{"formula": "EuSi2", "sg": "P6/mmm", "xc": "DFT-HSE06", "remark": "not the ground state; doubtful: it relaxed to a cell whose proportions differ from the given one's by over 8%", "magnetic moment [μB/formula unit]": 6.90}
{"formula": "V2ZnP4O14", "sg": "P-1", "xc": "DFT-PBE", "remark": "another spin order may be lower", "magnetic moment [μB/formula unit]": 4.00}
{"formula": "LiVF5", "sg": "C2/c", "xc": "DFT-r2SCAN", "magnetic moment [μB/formula unit]": 1.00}
{"formula": "Be2Y2MnO7", "sg": "P-421m", "xc": "DFT-r2SCAN", "remark": "another spin order may be lower", "magnetic moment [μB/formula unit]": 3.0}